Simulation summary

With MACE-MPA-0 (machine-learned potential), we obtain for Lu2ScAlO6 in R3 a volume of the conventional unit cell (hexagonal axes) of 704.2 Å³ and a number of atoms in the cell of 60. With r2SCAN, we obtain for Cd3Mg2S3Se2 in Imm2 a unit cell volume of 511.5 Å³, a number of formula units Z of 2 and a volume per atom of 25.57 Å³. With PBE, we obtain for tetragonal AuCsI3 perovskite in I4/mmm a unit cell volume of 896.2 Å³ and a number of atoms in the cell of 20. Calculations on K2SeI6 in I4/m with r2SCAN+rVV10 yield a conventional cell volume of 694.8 Å³ and a number of atoms in the cell of 18. Calculations on LaScIn2O6 in R-3 with r2SCAN yield a unit cell volume (hexagonal axes, 30 atoms) of 454.4 Å³. Calculations on the calcium yttrium nitride Ca2YN2 in P-3m1 with r2SCAN yield a unit cell volume (5 atoms) of 99.65 Å³ and a volume per atom of 19.93 Å³. Calculations on ordered Sn0.75Ge0.25O2 in I-42m with SevenNet-l3i5 (machine-learned potential) yield a volume of the conventional unit cell of 271.5 Å³, a number of atoms in the cell of 24 and a volume per atom of 11.31 Å³. With r2SCAN, we obtain for Hg3Cd3SeTe5 in Pmm2 a volume of the conventional unit cell (12 atoms) of 411.4 Å³.